First-principles data

Zn2WO4 (C2/c), at 300 K by r2SCAN+U → median mean free path of heat-carrying phonons 13 nm, median heat-carrier speed 2.5 km/s, thermal-conductivity-weighted median phonon lifetime 4.4 ps
Na4Al3Si3O12Cl (P-43n) by DFT-r2SCAN → Na RMS displacement per axis at 0 K 0.069 angstrom, Al RMS displacement per axis at 0 K 0.045 angstrom, Si RMS displacement per axis at 0 K 0.042 angstrom, O RMS displacement per axis at 0 K 0.060 angstrom, Cl RMS displacement per axis at 0 K 0.067 angstrom
TaW2MoP4 (P-6m2), (11-20) surface plane, 4.8 Å thick by HISS → density of electronic states g(E) within roughly 0.2 eV on either side of the Fermi level 0.240 states/eV per atom
Zr8Re (R-3), (12-32) surface plane by DFT-r2SCAN → workfunction 3.35 eV
TaPd8Al2 (C2/m) by DFT-r2SCAN → L* 80, color coordinate a* 0.00, CIE b* -3, chroma (C*ab) 3
ZrTiRh6 (P63/mmc) by DFT-r2SCAN → unscreened intraband plasma energy 4.64 eV, unscreened plasma energy (minimum over polarisation directions) 4.44 eV, first (lowest) plasmon energy 10.10 eV, percentage of solar radiation absorbed by an opaque slab 35 %, VLT (10 nm film) 12 %, hyperbolic bandwidth 0.00 eV
NH4CuPO4·H2O (Pmn21) by r2SCAN+U+rVV10 → electric field gradient Vzz at N 1.07 ×10²¹ V/m², ηQ(N) 0.99, N NQCC (absolute value) 0.531 MHz, highest pure quadrupole resonance frequency of nitrogen 0.529 MHz, electric field gradient Vzz at Cu 27.6 ×10²¹ V/m², ηQ(Cu) 0.06
CsCeS2Cl (P21/m) by r2SCAN+rVV10 → E_hull 113 meV atom⁻¹, cohesive energy Ec 4.58 eV atom⁻¹, density 3.76 g/cc
Mg2PtAl (P63/mmc) by EAM (force field) → cell volume per atom 20.1 Å3/atom
Sr2Pd2Si (C2/c) by DFT-r2SCAN → Pd NQCC (absolute value) 220 MHz, highest pure quadrupole resonance frequency of palladium 64.1 MHz, electric field gradient Vzz at Si -1.35 ×10²¹ V/m², ηQ(Si) 0.12
SrTi4Zn (P-3m1) by r2SCAN+rVV10 (remark: the magnetic order is undecided) → largest atomic magnetic moment 0.11 μB, saturation magnetisation μ_0M_s 0.02 T, abs(P(EF)) 7 %
PtBrCl2 (C2/c) by PET-OMat-S+D3(BJ) (machine-learned potential) → ΔHf -0.61 eV atom⁻¹
HZO (Pc), complex of a strontium substitutional on hafnium and a scandium substitutional on hafnium (Sr_Hf–Sc_Hf), alloy in an ordered configuration by DFT-HSE06 (remark: the host may rearrange around Sc_Hf–Sr_Hf(+1); another spin is within 0.1 eV) → spin magnetic moment in the +1 charge state 0 μB
BaAg2Nb2O7 (Imm2) by r2SCAN shifted to the HSE06 gap → refractive index na at 589 nm 2.31, refractive index nb at 589 nm 2.40, refractive index for 589 nm light polarised parallel to the c-axis 2.24
AgScSe2(0001) grown on trigonal La2O3(0001) by r2SCAN+rVV10 → interfacial work of separation 0.885 J m-2, minimum distance across the interface d_min 2.17 angstrom, interfacial dipole shift 0.156 eV
La2V2N5 (C2/m) by DFT-r2SCAN → σ_abs/V for a small spherical nanoparticle in water at λ = 400–700 nm 7.7 μm²/μm³, σ_abs/V for a small spherical nanoparticle in water at λ = 700–1350 nm 5.8 μm²/μm³
Sr4Pd3Cu (Pmm2) by DFT-r2SCAN → bulk modulus B 39 GPa
YIrF6 (R-3), fluorine vacancy defect (Vac_F), at the allowed chemical potentials that minimize its formation energy by r2SCAN with HSE06 band edges → formation energy with the Fermi level at midgap 2.87 eV
Zr3S5Te (P3m1), under uniaxial strain of +3% in the [11-20] direction by r2SCAN+D3(BJ) → lowest zone-centre optic mode frequency (negative when imaginary) 21.17 1/cm
Na2NiOsO6 (P21/c) by r2SCAN+U → electron DOS mass mde 3.0 m₀, CB effective density of states at 300 K 1.3e+20 per cm³, ΔE to next CB (same spin) 0.00 eV, hole effective mass mh* 3.3 m₀, hole density-of-states effective mass 5.7 m₀, Nv at 300 K 3.4e+20 per cm³
tetradymite-type Bi2Te2Se (R-3m), N on Se's site, in the growth that favours it most by r2SCAN+rVV10 with HSE06 band edges → E_form at the VBM (q = 0) 3.81 eV, E_form at the VBM (q = -1) 3.81 eV
Ga11O15N (P1) by DFT-r2SCAN → E_hull 43 meV atom⁻¹, cohesive energy Ec 4.85 eV atom⁻¹, density 6.07 g/cc
MgPt2Zn (P4/mmm) by DFT-r2SCAN → interband ε2 at 3 eV 11, interband ε2 at 5 eV 6.3
Ca2Rh4GeP3 (P-4m2) by DFT-r2SCAN → Ca 3d partial density of states at the Fermi level per eV per Ca atom 0.25, Rh 4d partial density of states at the Fermi level per eV per Rh atom 0.42, Ge 4s partial density of states at the Fermi level per eV per Ge atom 0.038, Ge 4p partial density of states at the Fermi level per eV per Ge atom 0.34, P 3p partial density of states at the Fermi level per eV per P atom 0.27
BiSbS3 (Pnma) by r2SCAN + SOC (remark: The undoped crystal's own electrons and holes change the coefficient by 10 μV/K or more up to 10¹⁸ per cm³ at 900 K, and the second set's often at heavier doping and lower temperature too. Those values hang on the gap, and on giving electrons and holes the same relaxation time. r2SCAN usually makes a gap too narrow. HSE06 gives these bands a gap of 1.39 eV) → intrinsic Seebeck coefficient at 600 K with DOS scattering -870 uV/K, intrinsic Seebeck coefficient at 900 K with DOS scattering -584 uV/K
CaCu2S2 (P-3m1), hydrogen interstitial defect (H_i), at the allowed chemical potentials that minimize its formation energy by r2SCAN with HSE06 band edges → formation energy with the Fermi level at midgap 2.19 eV
BaAl2PbO6 (R-3) by DFT-PBEsol → cell volume per atom 14.8 Å3/atom
PbMnIn2I6 (R3) by r2SCAN+U+rVV10 → E_hull 75 meV atom⁻¹, density 5.12 g/cc, E_form (SOC) -0.570 eV atom⁻¹
Y8RhGa2 (C2/m) by DFT-r2SCAN → plasma frequency 1.78 eV, rms Fermi velocity ⟨v_F²⟩^(1/2) 2.16 ×10⁵ m/s, ρ·λ 35.8 ×10⁻¹⁶ Ω m², lowest plasma frequency ωp 1.61 eV, maximum Drude plasma frequency 1.96 eV, electrical resistivity times electron mean free path (ρ·λ) for transport along the best axis 29.8 ×10⁻¹⁶ Ω m²
CsAg5Te3 (P42/mnm), strontium substitutional on silver (Sr_Ag), 4g (0.18, 0.82, 0), in the defect's most favourable growth limit by r2SCAN+rVV10 with HSE06 band edges → E_form at the VBM (q = +1) 1.13 eV, E_form at the VBM (q = 0) 1.64 eV
Hf3Nb3Sn2 (R-3) by MACE-MPA-0 (machine-learned potential) → cell volume per atom 20.1 Å3/atom
TlBiS2(10-14) grown on RbLuS2(10-14) by r2SCAN+rVV10 → interfacial work of separation 0.916 J m-2, minimum distance across the interface d_min 2.71 angstrom, interfacial dipole shift 0.569 eV